Calculated properties

At the r2SCAN level, Pd3 Pt3 Zr2 (Pmmm, orthorhombic) shows a bare conduction-electron plasma energy E_p of 2.08 eV, a minimum principal-axis bare plasma energy ħω_p,min of 1.86 eV, a lowest plasmon energy of 12.46 eV, a solar absorptance at zero transmittance of 43 %, a T_vis of a 10 nm film of 8 % and a width of the hyperbolic frequency range of 0.00 eV.
According to r²SCAN+rVV10, the monoclinic Ga2O3(100)/cubic MgSe(100) interface has an ideal work of separation of 0.465 J m⁻², a minimum distance across the interface d_min of 2.07 Å and a potential step due to the interface dipole of -0.0318 eV.
According to r²SCAN+U, Ba2Mn(AsO4)2 (P21/c) has a V_zz at the Mn nucleus of 3.26 ×10²¹ V/m², an asymmetry parameter of the electric field gradient at Mn of 0.60, a magnitude of e²qQ/h at the Mn site of 26.0 MHz and a highest-frequency Mn NQR line of 7.36 MHz.
According to r2SCAN, Ca2 Li1 Sc1 Se4 (P2/m, monoclinic) has a V/N of 23 Å³/atom.
At the HSEsol level, Al5 Ir1 Ti4 (P4/mmm, tetragonal) shows a V/N of 15 Å³/atom.
At the r2SCAN level, a (100) slab of Ge1 Pd1 U1 (Pnma, orthorhombic) (U termination above PdGe) shows an isotropic surface stress f (tensile positive) of 0.0 N/m.
At the r²SCAN+rVV10 and r²SCAN level, Ba1 Ca2 Te3 (P-3m1, trigonal) shows an average ħω_LO of 23 meV.
According to r²SCAN+rVV10, Ca1 I1 P1 Zn1 (R-3m, rhombohedral) has an electron affinity of the monolayer of 4.42 eV, a single-layer thickness (outermost atoms, center to center) of 10.56 Å, a relaxation strain of the exfoliated layer of 0.0 %, a bulk interlayer spacing of 14.07 Å and a min. interlayer contact length of 4.24 Å.